DFT (r2SCAN) gives Sr2Cu3GaAl4 (P-4m2) a permittivity at 633 nm (ε1) of -6.0 and a permittivity at 633 nm (ε2) of 18.
DFT (r2SCAN) gives Pd2PtAg2 (R-3m) a permittivity at 633 nm (ε1) of -14 and a permittivity at 633 nm (ε2) of 16.
DFT (r2SCAN) gives SrIrCu (Imma) a permittivity at 633 nm (ε1) of -1.8 and a permittivity at 633 nm (ε2) of 21.
DFT (r2SCAN) predicts that SrAgAl2Si (Imm2) has a permittivity at 633 nm (ε1) of 6.8 and a permittivity at 633 nm (ε2) of 19.
DFT (r2SCAN) gives Nb2Zn (P42/mnm) a permittivity at 633 nm (ε1) of -10 and a permittivity at 633 nm (ε2) of 27.
r2SCAN+rVV10 predicts that LaTe (P63/mmc) has a permittivity at 633 nm (ε1) of 1.6 and a permittivity at 633 nm (ε2) of 4.2.
DFT (r2SCAN) gives Hf4MoPd3 (P4/mmm) a permittivity at 633 nm (ε1) of -5.1 and a permittivity at 633 nm (ε2) of 17.
DFT (r2SCAN) predicts that Sc5Ni4Al (P4/mmm) has a permittivity at 633 nm (ε1) of 1.1 and a permittivity at 633 nm (ε2) of 10.
DFT (r2SCAN) predicts that Rb4CePa3O12 (Im-3m) has a permittivity at 633 nm (ε1) of 3.4 and a permittivity at 633 nm (ε2) of 0.27.
DFT (r2SCAN) predicts that Cu3AsS4 (I-42m) has a permittivity at 633 nm (ε1) of 8.9 and a permittivity at 633 nm (ε2) of 5.3.
DFT (r2SCAN) gives YMgGa3 (I-4m2) a permittivity at 633 nm (ε1) of -0.11 and a permittivity at 633 nm (ε2) of 27.
DFT (r2SCAN) predicts that FeB4 (P63/mmc) has a permittivity at 633 nm (ε1) of 4.9 and a permittivity at 633 nm (ε2) of 18.
DFT (r2SCAN) predicts that Ta2PtAl (Immm) has a permittivity at 633 nm (ε1) of -1.8 and a permittivity at 633 nm (ε2) of 18.
DFT (r2SCAN) predicts that BaYbZn2Sn2 (P-3m1) has a permittivity at 633 nm (ε1) of 10 and a permittivity at 633 nm (ε2) of 22.
DFT (r2SCAN) gives Ba2Pd4SnSb3 (P-4m2) a permittivity at 633 nm (ε1) of -6.5 and a permittivity at 633 nm (ε2) of 8.0.
DFT (r2SCAN) gives Y2NiIr3 (R-3m) a permittivity at 633 nm (ε1) of -7.8 and a permittivity at 633 nm (ε2) of 22.
DFT (r2SCAN) predicts that ordered Hf0.5Ti0.5Ni (P2_1/m) has a permittivity at 633 nm (ε1) of 1.1 and a permittivity at 633 nm (ε2) of 21.
DFT (r2SCAN) predicts that Ca2Rh3Ir (P6_3/mmc) has a permittivity at 633 nm (ε1) of -5.1 and a permittivity at 633 nm (ε2) of 21.
r2SCAN+rVV10 predicts that BaCaAuTe3 (Cmcm) has a permittivity at 633 nm (ε1) of 4.5 and a permittivity at 633 nm (ε2) of 0.98.
DFT (r2SCAN) gives Sc2ZrIr3 (Cmmm) a permittivity at 633 nm (ε1) of -3.6 and a permittivity at 633 nm (ε2) of 16.
DFT (r2SCAN) predicts that Fe3Ni5 (Cmmm) has a permittivity at 633 nm (ε1) of -6.9 and a permittivity at 633 nm (ε2) of 28.
DFT (r2SCAN) predicts that KCu2Se2 (I4/mmm) has a permittivity at 633 nm (ε1) of 4.3 and a permittivity at 633 nm (ε2) of 1.1.
DFT (r2SCAN) gives LaPdPb (P-62m) a permittivity at 633 nm (ε1) of 0.17 and a permittivity at 633 nm (ε2) of 20.
DFT (r2SCAN) gives Ta5B2P (I4/mcm) a permittivity at 633 nm (ε1) of 3.3 and a permittivity at 633 nm (ε2) of 22.